DFT results

triclinic S₂SeTe₃Zn₆ (space group P1, triclinic) by PBEsol => unit cell volume (12 atoms) 285.9 Å³, volume per atom 23.83 Å³
WMoSe2Te2 (space group P3m1) by MACE-MPA-0+D3(BJ) (machine-learned potential) => conventional cell volume 135.0 Å³, number of atoms in the cell 6
monoclinic BaFe₂O₆Ti (space group C2/c, monoclinic) by r²SCAN+U => volume of the unit cell (Z = 4) 539.6 Å³
rhombohedral AlSSi (space group R3̄m, rhombohedral) by r²SCAN+rVV10 => unit cell volume (hexagonal axes, Z = 6) 384.3 Å³